First-principles data

At the evGW0@r²SCAN level, Cs2SnHgBr6 (R-3) shows a computed direct band gap of 2.176 eV.
According to Meep, on r²SCAN+rVV10, IrSc₄Te (#62) has a wire-grid polarizer extinction ratio at 365 nm of 28.9 dB and a wire-grid transmittance T at λ = 365 nm of 65 %.
According to r²SCAN+U, ScGeMoO₆ (#102) (at 600 K) has a lattice heat conductivity of 5.6 W/(m·K), an isotopically pure κph of 5.6 W/(m·K), a lattice thermal conductivity κL for 100 nm grains of 4.6 W/(m·K), a lattice thermal diffusivity (D_lat) of 1.6 mm²/s, a constant-volume heat capacity of 3.52 MJ/(m³ K) and a heat-capacity-weighted anharmonic linewidth (% of frequency) of 4.5.
According to DFT (r2SCAN), Ga₃Ni₂Ba (#63) (remark: metallic, and in good metals electrons carry most of the heat) has a B/G of 1.81, a P-wave velocity VP of 4.67 km s⁻¹, a transverse elastic wave velocity vt of 2.64 km s⁻¹, a mean sound speed of 2.93 km s⁻¹, a Debye temperature TD of 335 K and a minimum lattice thermal conductivity of 0.82 W/(m·K).
At the DFT-PBEsol level, Si at the Co position in Heusler Co₂FeGe (#225) (1 in 16) shows a substitutional energy of 1.47 eV.
At the DFT (r2SCAN) level, the (111) surface of Pb2TiO4 (P42/mbc) shows an E_surf of 0.51 J m-2.
At the DFT (r2SCAN) level, MgScZn (P-62m) shows a formation energy of -0.25 eV/atom.
According to DFT (r2SCAN), NbVW2 (Immm) has a hyperbolic window width of 0.00 eV and an average interband dielectric loss factor ε″ over the 800–2500 nm band of 33.
According to r²SCAN+U, Na6CoF8 (Fm-3m) has an absolute value of eQV_zz/h at the cobalt nucleus of 101 MHz and a highest ν_NQR(Co) of 21.7 MHz.
At the DFT (r2SCAN) level, SnAl₂Sc₅ (#140) shows an interband part of Im ε(ω) at a photon energy of 0.5 eV of 53, an interband part of Im ε(ω) at a photon energy of 0.75 eV of 43, an interband part of Im ε(ω) at a photon energy of 1 eV of 43, an interband part of Im ε(ω) at a photon energy of 1.25 eV of 33, an interband part of Im ε(ω) at a photon energy of 1.5 eV of 20 and an interband part of Im ε(ω) at a photon energy of 2 eV of 12.
According to DFT-PBEsol, BePb3Te3S (R3m) (remark: without LO-TO splitting) has a highest-frequency Γ mode without LO–TO splitting of 574 cm^-1.
According to hybrid DFT (HSE06), ZnMgS₂ (#122) (+3% uniaxial strain along [110]) has a mean transverse strain ε_trans of -1.009 %.
At the hybrid DFT (HSE06) level, ZnHgCd₄Se₆ (#156) shows a min. optical phonon freq. at Γ (imag. as negative) of 20.74 cm^-1.
At the a dielectric-dependent hybrid with spin–orbit coupling level, the Sr₀.₅Ca₀.₅ZrO₃/Sr₀.₅Ca₀.₅SnO₃ interface (substrate: Ba₀.₅Pb₀.₅TiO₃(001)) shows a valence band offset (Sr₀.₅Ca₀.₅ZrO₃ relative to Sr₀.₅Ca₀.₅SnO₃) of 0.286 eV, a computed band gap of Sr₀.₅Ca₀.₅ZrO₃ of 5.934 eV and a computed band gap of Sr₀.₅Ca₀.₅SnO₃ of 4.775 eV.
According to DFT (r2SCAN), PbPdMg₅ (#123) has an unscreened free-electron (Drude) plasma energy of 5.06 eV, a minimum Drude plasma frequency over polarization directions of 4.86 eV, a lowest volume plasmon energy Ep of 11.53 eV, a quasi-static Q_LSPR (−ε1/ε2) at 633 nm of 0.35, a solar-weighted absorptance of an optically thick sample of 33 % and a T_vis of a 10 nm film of 13 %.
According to DFT (r2SCAN), YLuO₃ (#62) has an energy separation between the two highest valence bands of 0.01 eV.
According to DFT-PBEsol, Ga₂Ti₂La (#139) (on the lattice of LaSc2Ga2) has a min. optical phonon freq. at Γ (imag. as negative) of 96.55 cm^-1.
According to hybrid DFT (HSE06), Ga₂Ni₄FeMn (#123) (+3% uniaxial strain along [001]) (remark: doubtful: it relaxed to a cell whose proportions differ from the given one's by over 8%) has a density of electronic states g(E) within roughly 0.2 eV on either side of the Fermi level of 0.217 states/eV per atom, a spin polarization around the Fermi energy of 7.24 %, a largest on-site spin moment of 4.101 μ_B, a strain energy of 3.367 meV/atom and a longitudinal stress in uniaxial tension (+) or compression (−) of 2.414 GPa.
According to DFT-PBEsol, Ru₃Nb₂Ta₃ (#65) has a cell volume per atom of 15.9 Å^3/atom.
According to hybrid DFT (HSE06), interstitial H in Ge3F8 (P21/c) has a transition level (1+/1-) above Ev of 3.35 eV and a transition level (1+/1-) below Ec of 2.52 eV.
At the DFT (r2SCAN) level, FeCr₃P₄ (#6) shows a shear modulus μ of 100 GPa, an elastic modulus (E) of 232 GPa, a Poisson ratio of 0.16, a crystallographic density Dx of 5.34 g/cc, a modulus of hydrostatic compression of 112 GPa and a universal anisotropic index of 0.50.
At the hybrid DFT (HSE06) level, a neutral Pd vacancy defect (13-fold site) in AlAg₂Pd₃ (#12) (36-atom cell) shows a density of electronic states g(E) within roughly 0.4 eV on either side of the Fermi level of 0.220 states/eV per atom.
At the r²SCAN with HSE06 band edges level, a substitutional P impurity in hexagonal-diamond germanium (remark: further charges may be stable) shows a donor level (1+/0) above Ev of 0.38 eV and a donor level (1+/0) below Ec of 0.01 eV. When Ge (Fd-3m) is measured, the defect level below the conduction band is 12 meV (for P, donor ground state). When Ge (diamond, Fd-3m) is measured, the defect level below the conduction band is 0.012 eV (for P, donor).
According to r²SCAN+U, Na2Ni2FeO6 (C2/m) has an absolute value of eQV_zz/h at the nickel nucleus of 5.70 MHz, a highest ν_NQR(Ni) of 3.24 MHz, a principal EFG component Vzz at the Fe site of 2.26 ×10²¹ V/m² and a quadrupole asymmetry parameter for iron of 0.94.